First-principles data

Pt (111)/Sr-terminated SrHfO3 (101); r²SCAN+rVV10 with HSE06 band edges; electron Schottky barrier 3.11 eV
film of hexagonal YSi2 (10-10) on rhombohedral InGaZnO4 (11-20); r²SCAN+rVV10 with HSE06 band edges (remark: this method failed a lab check: a barrier's change between two metals on one substrate); electron Schottky barrier -0.06 eV; hole Schottky barrier 3.04 eV
Ge (110) contacted by SrGe; r²SCAN with HSE06 band edges; electron Schottky barrier 0.55 eV; hole Schottky barrier 0.10 eV
film of W (110) [Pm-3n] on tetragonal HfO2 (100), coincidence cell 3; r²SCAN+rVV10 with HSE06 band edges (remark: this method failed a lab check: a barrier's change between two metals on one substrate); electron Schottky barrier 2.41 eV; hole Schottky barrier 3.90 eV
1L Sb2Te3 contacted by Ru (10-11); r²SCAN+rVV10 with HSE06 band edges (remark: the sheet didn't stay whole; this method failed a lab check: a barrier's change between two contacts, against spectra); electron Schottky barrier 0.049 eV; hole Schottky barrier 0.685 eV
film of monoclinic NbAs2 (10-1) on hexagonal BaAgP (10-10); r²SCAN+rVV10 with HSE06 band edges (remark: this method failed a lab check: a barrier's change between two metals on one substrate); electron Schottky barrier 0.759 eV; hole Schottky barrier -0.0242 eV
ZnO (10-10) contacted by Cd; r²SCAN with HSE06 band edges (remark: this method failed its lab check); electron Schottky barrier 0.09 eV; hole Schottky barrier 2.41 eV
film of tetragonal V3B2 (110) on orthorhombic SrCaSi (001); r²SCAN+rVV10 with HSE06 band edges (remark: this method failed a lab check: a barrier's change between two metals on one substrate); electron Schottky barrier 0.282 eV; hole Schottky barrier 0.560 eV
film of cubic MgAg (110) on GaSe (0001) [P-6m2]; r²SCAN+rVV10 with HSE06 band edges (remark: this method failed a lab check: a barrier's change between two metals on one substrate); electron Schottky barrier 0.245 eV; hole Schottky barrier 1.54 eV
film of hexagonal Zr (10-10) on orthorhombic YCrO3 (110); r²SCAN+rVV10 with HSE06 band edges (remark: this method failed a lab check: a barrier's change between two metals on one substrate); electron Schottky barrier 1.16 eV; hole Schottky barrier 3.27 eV
Ir (111)/SnO2-terminated BaSnO3 (001); r²SCAN+rVV10 with HSE06 band edges; electron Schottky barrier 0.253 eV
ZnO (10-10) contacted by OsB2; r²SCAN with HSE06 band edges (remark: this method failed its lab check); electron Schottky barrier -0.14 eV; hole Schottky barrier 2.64 eV
1L MoSSe (Se side down) contacted by Y (0001); r²SCAN+rVV10 with HSE06 band edges (remark: this method failed a lab check: a barrier's change between two contacts, against spectra); electron Schottky barrier 0.655 eV; hole Schottky barrier 1.292 eV
film of cubic ThN (100) on tetragonal InGaAs2 (001) [zincblende (100)]; r²SCAN+rVV10 with HSE06 band edges (remark: this method failed a lab check: a barrier's change between two metals on one substrate); electron Schottky barrier -0.03 eV; hole Schottky barrier 0.59 eV
Nb0.8Sc0.2O2.3 in contact with 4H-SiC; r²SCAN with hybrid band edges (remark: a learned potential made the glass; this method failed a lab check: barrier for electrons); conduction-edge offset (Nb0.8Sc0.2O2.3 relative to 4H-SiC) -0.184 eV
film of tetragonal CoPt (001) on cubic CdSe (100); r²SCAN+rVV10 with HSE06 band edges (remark: this method failed a lab check: a barrier's change between two metals on one substrate); electron Schottky barrier 0.40 eV; hole Schottky barrier 0.99 eV
film of hexagonal Mg (0001) on trigonal MgO2H2 (0001); r²SCAN+rVV10 with HSE06 band edges (remark: this method failed a lab check: a barrier's change between two metals on one substrate); electron Schottky barrier 4.33 eV; hole Schottky barrier 2.21 eV [observed: Mg on Mg(OH)2: Schottky barrier for electrons = 2.15 eV (passive film grown on the metal, in electrolyte, internal photoemission)]
PdCu3 on diamond(110); r²SCAN with HSE06 band edges (remark: this method failed its lab check); electron Schottky barrier 4.05 eV; hole Schottky barrier 1.25 eV
As substituting for Ge at the NiGe(001)/Ge(001) interface, at a coverage of 1.03 × 10¹⁴ atoms cm⁻²; r2SCAN (remark: the Fermi level reaches a band edge; an idealized interface; this method failed its lab check); n-type Schottky barrier height 0.34 eV; SBH for holes 0.01 eV
film of orthorhombic Co2Si (100) on cubic CeO2 (111); r²SCAN+rVV10 with HSE06 band edges (remark: this method failed a lab check: a barrier's change between two metals on one substrate); electron Schottky barrier 0.74 eV; hole Schottky barrier 2.74 eV
Si (110) contacted by Zr6FeAl2; r²SCAN with HSE06 band edges (remark: this method failed its lab check); electron Schottky barrier 0.30 eV; hole Schottky barrier 0.82 eV
Er on InGaAs2(001); r²SCAN with HSE06 band edges (remark: this method failed a lab check: a barrier's change between two contacts on one III–V crystal; this method failed a lab check: a barrier's change between two nitrides or other such compounds on Si or Ge; 4f levels left out); electron Schottky barrier -0.410 eV; hole Schottky barrier 0.929 eV
monolayer MoSi2N4 on Re(0001); r²SCAN+rVV10 with HSE06 band edges (remark: this method failed a lab check: a barrier's change between two contacts, against spectra); electron Schottky barrier 0.313 eV; hole Schottky barrier 2.064 eV
Pbcn W2C(101) on I-42m Zr3GeO8(101); r²SCAN+rVV10 with HSE06 band edges (remark: this method failed a lab check: a barrier's change between two metals on one substrate); electron Schottky barrier 1.71 eV; hole Schottky barrier 4.01 eV
Rh (111)/β-gallia-structured Al2O3 (100); r²SCAN+rVV10 with HSE06 band edges; electron Schottky barrier 3.08 eV
film of cubic PdCu3 (111) on tetragonal Cu2HgSiTe4 (001); r²SCAN+rVV10 with HSE06 band edges (remark: this method failed a lab check: a barrier's change between two metals on one substrate); electron Schottky barrier 0.02 eV; hole Schottky barrier 0.67 eV
film of cubic YNi2 (111) on tetragonal GeO2 (101); r²SCAN+rVV10 with HSE06 band edges (remark: this method failed a lab check: a barrier's change between two metals on one substrate); electron Schottky barrier -0.12 eV; hole Schottky barrier 3.87 eV
Fm-3m Co2MnGa(110) on P42/mnm SnO2(100); r²SCAN+rVV10 with HSE06 band edges (remark: this method failed a lab check: a barrier's change between two metals on one substrate); electron Schottky barrier -0.32 eV; hole Schottky barrier 3.17 eV
diamond (100) contacted by ZrRuSi; r²SCAN with HSE06 band edges (remark: this method failed its lab check); electron Schottky barrier 4.01 eV; hole Schottky barrier 1.28 eV
film of cubic Au (100) on cubic ZnSe2 (100); r²SCAN+rVV10 with HSE06 band edges (remark: this method failed a lab check: a barrier's change between two metals on one substrate); electron Schottky barrier 1.09 eV; hole Schottky barrier 0.560 eV
film of TaN (10-11) [P-62m] on tetragonal Si3Ge (112) [diamond structure (110)]; r²SCAN+rVV10 with HSE06 band edges (remark: this method failed a lab check: a barrier's change between two metals on one substrate); electron Schottky barrier 0.28 eV; hole Schottky barrier 0.55 eV
film of hexagonal Ti3AlC2 (0001) on cubic GaN (111)A; r²SCAN+rVV10 with HSE06 band edges (remark: this method failed a lab check: a barrier's change between two metals on one substrate); electron Schottky barrier 1.41 eV; hole Schottky barrier 1.59 eV